First-principles data

* Y2FeZnC [P4/mmm], +1.2% axial strain in the [110] direction: PBEsol+DMFT Sommerfeld parameter γ 6.845 mJ/(mol K²)
* Ag2Ni5 [I4/mmm]: PBEsol+DMFT Sommerfeld parameter γ 105.56 mJ/(mol K²)
* Ti2MoSn [Cmcm]: PBEsol+DMFT Sommerfeld parameter γ 4.196 mJ/(mol K²)
* VNi2Se6 [C2/m], on the lattice of VNi2Te6: PBEsol+DMFT Sommerfeld parameter γ 81.585 mJ/(mol K²)